r2SCAN gives amorphous germanium-tellurium-selenium-sulfur (18 at.% Ge, 22 at.% Te, 49 at.% Se and 11 at.% S) (remark: a learned potential made the glass) a static dielectric constant of 11.692.
r2SCAN gives amorphous Ta61Ti26Al13 oxide (remark: a learned potential made the glass) a static dielectric constant of 17.949.
r2SCAN predicts that amorphous La26.6Al8.2Si4.3O60.9 (remark: a learned potential made the glass) has a static dielectric constant of 19.483.
r2SCAN+rVV10 predicts that amorphous As5Te50S45 (remark: a learned potential made the glass) has a static dielectric constant of 24.1.